DFT results

[HSE06] TiAlMo5 (Fmm2, #42): theoretical band gap = 0.00 eV
[HSE06] Y4PAsSb2 (P2/m) (remark: doubtful: it includes the strain energy of another functional's geometry): energy of formation = -1.59 eV/atom
[r2SCAN+rVV10 shifted to the HSE06 gap] ordered CsGaTe0.5S1.5 (Cm, #8): onset of direct absorption at 1 per μm = 3.65 eV, theoretical onset above band gap = 0.27 eV, onset of direct absorption at 10 per μm = 3.86 eV, direct absorption at 589 nm = 0.00 per μm, efficiency of an ideal solar cell 0.5 μm thick by direct absorption = 0.6 %
[r2SCAN+rVV10] ZrSe2 monolayer contacted by Co(10-10): unrelaxed work of separation = 1.39 J/m², spacing = 1.88 Å, work function of the contact = 4.80 eV, change of vacuum level on adding the sheet = 0.164 eV